DFT results

orthorhombic Ba$_2$AgGeSi$_2$ in #69
functional: r2SCAN meta-GGA
electric field gradient V$_{zz}$ at Si: 2.04 ×10²¹ V/m²
silicon electric field gradient (EFG) asymmetry parameter: 0.11

monoclinic Lu$_{12}$TaSb$_3$O$_{28}$ in #12
functional: r²SCANh
magnetization M: 0.0 μB/atom

rhombohedral Tl$_3$SbS$_3$ in #160
functional: r²SCAN+SOC
remark: The undoped crystal's own electrons and holes change the coefficient by 10 μV/K or more up to 10¹⁸ per cm³ at 900 K, and the second set's often at heavier doping and lower temperature too. Those values hang on the gap, and on giving electrons and holes the same relaxation time. r2SCAN usually makes a gap too narrow. HSE06 gives these bands a gap of 1.58 eV
intrinsic carrier concentration at 900 K: 5.3e+16 cm^-3

tetragonal intermetallic Ba$_2$AuIn$_4$Ga$_3$ in #115
functional: r2SCAN meta-GGA
bare intraband plasma frequency ħω_p: 4.32 eV
minimum principal-axis bare plasma energy ħω_p,min: 2.96 eV
lowest plasmon excitation energy: 10.93 eV
LSPR quality factor −ε′/ε″ (λ = 633 nm): 0.20
solar absorptance at zero transmittance: 38 %
T$_{vis}$ of a 10 nm film: 21 %

orthorhombic SrTe (strontium telluride) in #63, (010) surface plane
functional: r²SCAN+rVV10
surface formation energy: 0.3 J m⁻²

trigonal intermetallic CoNi$_2$Be$_3$ in #164
functional: r2SCAN meta-GGA
theoretical density: 6.57 g/cm³
formation energy ΔE$_{cp}$ relative to the most competing phases: 0 meV/atom
E$_{coh}$ per atom: 4.64 eV per atom
DOS at the Fermi level: 0.25 per eV per atom

rhombohedral NiO$_2$ (nickel oxide) in #166
functional: r²SCAN+U+SOC
remark: The undoped crystal's own electrons and holes change the coefficient by 10 μV/K or more up to 10¹⁸ per cm³ at 900 K, and the second set's often at heavier doping and lower temperature too. Those values hang on the gap, and on giving electrons and holes the same relaxation time. HSE06 gives these bands a gap of 2.56 eV
intrinsic a-axis conductivity normalised by the relaxation time τ at 900 K: 0.0026 ×10¹⁸ per Ω m s
σ$_{cc}$/τ at zero doping and T = 900 K: 0.0015 ×10¹⁸ per Ω m s

orthorhombic SrPdSi$_2$ (strontium palladium silicide) in #63
functional: rev-vdW-DF2
near-Fermi-level density of states (DOS, window half-width ≈ 0.2 eV): 0.443 states/eV per atom